Simulation summary

CoNi2 (Immm) by LDA => magnetic moment 2.82 μB per formula unit
Cd4Te5Zn (I-4) by r²SCAN+rVV10 => magnetic moment 0.00 μB per formula unit
Cs2PtCr2S4 (Cmme) by PBE => magnetic moment 0.00 μB per formula unit
AgBr6KMn2 (C2/c) by r²SCAN+U+rVV10 => magnetic moment 0.00 μB per formula unit
Eu4Al2Si3 (P63/mmc) by PBE+U (remark: another spin order may be lower) => magnetic moment 29.75 μB per formula unit
AlRu3 (Fm-3m) by PBE (remark: another spin order may be lower) => magnetic moment 1.44 μB per formula unit
AgF7Na3 (Cm) by r2SCAN => magnetic moment 0.00 μB per formula unit
BiLi5O (P2_1) by r2SCAN => magnetic moment 0.00 μB per formula unit